schafarzikite (FeSb2O4) by DFT-r2SCAN -> cohesive energy (Ec) 4.40 eV atom⁻¹
orthorhombic CsPbBr3 by DFT-r2SCAN -> cohesive energy (Ec) 3.00 eV atom⁻¹
niggliite (PtSn) by DFT-r2SCAN -> cohesive energy (Ec) 5.08 eV atom⁻¹
A15 Nb3Ge by DFT-r2SCAN -> cohesive energy (Ec) 6.13 eV atom⁻¹
cubic FeV2O4 by r2SCAN+rVV10 -> cohesive energy (Ec) 6.09 eV atom⁻¹